First-principles data

BiIn2IrO8 (Cmmm) by GGA-PBEsol (remark: not the ground state) → conventional cell volume (Z = 2) 305.4 Å³, volume per atom 12.72 Å³
SrSnN (P4/nmm) by r²SCAN+rVV10 → conventional cell volume 125.7 Å³, number of formula units Z 2
Ti5MoCN5 (P3m1) by HSE03 → conventional cell volume 114.1 Å³, number of atoms in the cell 12, volume per atom 9.510 Å³
ordered Mg0.25Cd0.25Zn0.5Se0.5S0.5 (C2) by r²SCAN → conventional cell volume (16 atoms) 372.8 Å³
K3RbAg2Bi2 (Pm) by r²SCAN+D3(BJ)-ATM → conventional cell volume 286.2 Å³, number of formula units Z 1
SnBaNCl (R3m) by PET-MAD-S 1.6 (machine-learned potential) → conventional cell volume (hexagonal axes, Z = 3) 304.6 Å³, volume per atom 25.38 Å³
RaSi2P2 (P42mc) by r²SCAN → conventional cell volume 488.8 Å³, number of formula units Z 4
NbAg2LiSe4 (P-42m) by r²SCAN → conventional cell volume 239.9 Å³, number of atoms in the cell 8
Gd3SbO3 (C2/m) by r²SCAN → conventional cell volume 540.4 Å³, number of formula units Z 4, volume per atom 19.30 Å³
TiTa2HfSi2 (Pmc21) by GGA-PBEsol → conventional cell volume 193.6 Å³, number of formula units Z 2
Cd3SeTe2 (C222) by GGA-PBE → conventional cell volume 363.5 Å³, number of atoms in the cell 12, volume per atom 30.29 Å³
ordered Cd0.25Hg0.125Zn0.625S (Pm) by PBE+D3(BJ) → conventional cell volume 341.7 Å³, number of atoms in the cell 16
Sr2Ti6O11N2 (Cm) by r²SCANh → conventional cell volume (Z = 2) 517.0 Å³, volume per atom 12.31 Å³
hexagonal MnSb by GGA-PBE (remark: not the ground state) → conventional cell volume (Z = 2) 80.59 Å³, volume per atom 20.15 Å³
CmBO3 (P21) by r²SCAN → conventional cell volume (10 atoms) 123.2 Å³, volume per atom 12.32 Å³
monoclinic ZnAs2 by r²SCAN+D3 → conventional cell volume (Z = 8) 547.9 Å³
ordered Ta0.5Nb0.5C (P-6m2) by PET-OMat-S (machine-learned potential) → conventional cell volume (4 atoms) 53.23 Å³
In3IrLa4 (Pmm2) by r²SCAN+rVV10 → conventional cell volume (8 atoms) 240.5 Å³
Hg4SeS2Te (Pm) by Stillinger-Weber (force field) → conventional cell volume 222.2 Å³, number of formula units Z 1
MnCsP2S7 (C2) by r²SCAN+rVV10 → conventional cell volume 548.9 Å³, number of formula units Z 2
HfTiPtS6 (P3m1) by DFT-LDA → conventional cell volume (9 atoms) 166.7 Å³
Bi2Tl3Rb2Cs (Cmcm) by GGA-PBE → conventional cell volume 1532 Å³, number of atoms in the cell 32
LaBa2Te3 (C2/m) by r²SCAN+rVV10 → conventional cell volume (Z = 4) 942.0 Å³
In5Ga2SbAs6 (R3m) by GFN1-xTB (tight binding) → conventional cell volume (hexagonal axes, 42 atoms) 1146 Å³
GeH3Cl (Cmc21) by rVV10 → conventional cell volume (Z = 4) 309.3 Å³
Pt2TiMgAs2 (R3m) by r²SCAN → conventional cell volume (hexagonal axes) 326.3 Å³, number of formula units Z 3, volume per atom 18.13 Å³
GeSi9 (R3m) by r²SCAN → conventional cell volume (hexagonal axes) 611.7 Å³, number of formula units Z 3, volume per atom 20.39 Å³
SnMnO3 (R3c) by rigid-ion Morse (force field) → conventional cell volume (hexagonal axes) 354.2 Å³, number of formula units Z 6
Cd6TeS2Se3 (Cm) by GGA-PBEsol → conventional cell volume (24 atoms) 629.3 Å³
FeCa2N3 (C2/c) by r²SCAN → conventional cell volume (Z = 8) 641.3 Å³
TiCrSiO5 (C2) by r²SCAN+U → conventional cell volume (Z = 4) 361.3 Å³, volume per atom 11.29 Å³
Sr5Pb3F (I4/mcm) by r²SCAN → conventional cell volume 1217 Å³, number of formula units Z 4